First-principles data

## Zr6BSnSi (P-62m)
PET-OMat-S (machine-learned potential) results
cell volume V: 356.1 Å³
number of formula units Z: 2

## L12 TaIr3 (Pm-3m)
r2SCAN results
cell volume V: 59.24 Å³
number of atoms in the cell: 4

## Sr₂UMgO₆ (Fm3̄m)
r2SCAN results
cell volume V: 555.7 Å³
number of atoms in the cell: 40

## ZrSn₅N₈ (R3̄m)
r2SCAN results
cell volume V (hexagonal axes, 42 atoms): 560.4 Å³

## Ca₂CrN₃ (P1̄)
PBEsol results
cell volume V: 159.5 Å³
number of formula units Z: 2

## La₂Ni₉Si (Cmmm)
r2SCAN results
cell volume V: 336.2 Å³
number of atoms in the cell: 24
volume per atom: 14.01 Å³

## Ca2AgAuO4 (C2/m)
PBEsol results
cell volume V: 216.1 Å³
number of formula units Z: 2
volume per atom: 13.50 Å³

## BaLiBiTe₃ (P2₁/m)
PBEsol results
cell volume V (12 atoms): 401.4 Å³

## TiSSe (P3m1)
LDA results
cell volume V (Z = 1): 56.30 Å³

## anatase-type TaNO
PBEsol results
cell volume V (12 atoms): 156.5 Å³

## IrAsTe (P2₁3)
r2SCAN results
cell volume V: 238.9 Å³
number of formula units Z: 4

## wurtzite AlN
LAK results
cell volume V (Z = 2): 41.87 Å³

## TaMnFe₄ (P6̄m2)
SevenNet-l3i5 (machine-learned potential) results
cell volume V (Z = 2): 149.4 Å³

## Pb4Cd2S3Se3 (C2/m)
r2SCAN results
cell volume V: 621.6 Å³
number of formula units Z: 2
volume per atom: 25.90 Å³

## LaZrCo2Sn2 (P-3m1)
PBEsol results
cell volume V (Z = 1): 122.8 Å³

## InGaTe2 (I4/mcm)
PET-OMAD-S (machine-learned potential) results
cell volume V: 455.0 Å³
number of formula units Z: 4